Al$_{2}$Ni$_{9}$W (No. 123) by r2SCAN meta-GGA -> shear modulus 109 GPa, Young's modulus 282 GPa, Poisson ratio 0.29, density 9.50 g/cm³, hydrostatic bulk modulus 222 GPa, universal anisotropy index 0.90
CrB$_{4}$ (No. 58) by r2SCAN meta-GGA -> shear modulus 280 GPa, Young's modulus 632 GPa
PdRuHf$_{2}$ (No. 123) by r2SCAN meta-GGA -> shear modulus 60.6 GPa, Young's modulus 164 GPa, Poisson ratio 0.35, density 13.4 g/cm³, hydrostatic bulk modulus 182 GPa, universal anisotropy index 0.14
In$_{2}$Sc$_{6}$N (No. 225) by r2SCAN meta-GGA -> shear modulus 42.5 GPa, Young's modulus 109 GPa, Poisson ratio 0.28, density 4.67 g/cm³, hydrostatic bulk modulus 81.2 GPa, universal anisotropy index 1.2
Remeika phase Sn$_{13}$Rh$_{4}$Sm$_{3}$ by r2SCAN meta-GGA -> shear modulus 47.8 GPa, Young's modulus 122 GPa, Poisson ratio 0.28, density 8.72 g/cm³, hydrostatic bulk modulus 93.3 GPa, universal anisotropy index 0.07
Nb$_{3}$Tl$_{2}$Se$_{6}$ (No. 155) by r2SCAN meta-GGA -> shear modulus 30 GPa, Young's modulus 76 GPa
Zr5Mn4Ni (P4/mmm) by r2SCAN meta-GGA -> shear modulus 46.6 GPa, Young's modulus 120 GPa, Poisson ratio 0.28, density 6.65 g/cm³, hydrostatic bulk modulus 91.6 GPa, universal anisotropy index 0.68
Ag$_{2}$SiTe$_{2}$Se (No. 44) by r²SCAN+rVV10 -> shear modulus 13 GPa, Young's modulus 35 GPa
CoFeP (No. 62) by r2SCAN meta-GGA -> shear modulus 107 GPa, Young's modulus 270 GPa
ZnPd$_{2}$MgSr (No. 119) by r2SCAN meta-GGA -> shear modulus 22.9 GPa, Young's modulus 61.9 GPa, Poisson ratio 0.35, density 6.24 g/cm³, hydrostatic bulk modulus 68.4 GPa, universal anisotropy index 0.44
NaNi3Te2O12 (P-3) by r2SCAN meta-GGA -> shear modulus 47 GPa, Young's modulus 121 GPa
InCu$_{5}$Ca (No. 166) by r2SCAN meta-GGA -> shear modulus 35.8 GPa, Young's modulus 95.8 GPa, Poisson ratio 0.34, density 7.25 g/cm³, hydrostatic bulk modulus 97.5 GPa, universal anisotropy index 0.22
Bi10As14O35 (P1) by r2SCAN meta-GGA -> shear modulus 19 GPa, Young's modulus 45 GPa
Fr$_{2}$Te (No. 194) by r²SCAN+rVV10 -> shear modulus 7 GPa, Young's modulus 19 GPa
V$_{2}$GaO$_{4}$ (No. 141) by r²SCAN+U -> shear modulus 73 GPa, Young's modulus 195 GPa
VZnN$_{2}$ (No. 33) by r2SCAN meta-GGA -> shear modulus 54 GPa, Young's modulus 147 GPa
Ag$_{6}$TeO$_{8}$ (No. 148) by r2SCAN meta-GGA -> shear modulus 11 GPa, Young's modulus 30 GPa
ScTi5Ir6 (Immm) by r2SCAN meta-GGA -> shear modulus 88.1 GPa, Young's modulus 234 GPa, Poisson ratio 0.33, density 13.1 g/cm³, hydrostatic bulk modulus 230 GPa, universal anisotropy index 0.39
CsAsTeO$_{6}$ (No. 149) by r2SCAN meta-GGA -> shear modulus 30 GPa, Young's modulus 77 GPa
Al$_{2}$Cu$_{2}$Sr (No. 139) by r2SCAN meta-GGA -> shear modulus 36.4 GPa, Young's modulus 92.2 GPa, Poisson ratio 0.27, density 4.67 g/cm³, hydrostatic bulk modulus 65.5 GPa, universal anisotropy index 0.50
Ru$_{2}$MnHf$_{3}$ (No. 123) by r2SCAN meta-GGA -> shear modulus 94.8 GPa, Young's modulus 237 GPa, Poisson ratio 0.25, density 13 g/cm³, hydrostatic bulk modulus 159 GPa, universal anisotropy index 0.16
V$_{2}$HfMnO$_{6}$ (No. 1) by r²SCAN+U -> shear modulus 75.0 GPa, Young's modulus 199 GPa, Poisson ratio 0.32, density 6.48 g/cm³, hydrostatic bulk modulus 187 GPa, universal anisotropy index 0.06
Al$_{2}$Ir$_{2}$FeMnTi$_{2}$ (No. 115) by r2SCAN meta-GGA -> shear modulus 77.4 GPa, Young's modulus 200 GPa, Poisson ratio 0.30, density 9.61 g/cm³, hydrostatic bulk modulus 163 GPa, universal anisotropy index 2.5
SnTlK$_{3}$S$_{4}$ (No. 218) by r²SCAN+rVV10 -> shear modulus 6 GPa, Young's modulus 16 GPa